Q: What does r2SCAN+rVV10 give for tetragonal MgAs4(103)/monoclinic Y2MoO6(100), fit 2?
A: The interfacial work of separation is 0.883 J/m2, the d_min (film–substrate) is 1.82 angstrom and the interface dipole is 0.383 eV.

Task: estimate the r2SCAN meta-GGA result for BiCa2GdO6 [R3, no. 146].
Answer: average Bader volume of Ca 12.3 Å3, average Bader volume of Gd 14.8 Å3, average Bader volume of Bi 12.9 Å3 and average Bader volume of O 15.5 Å3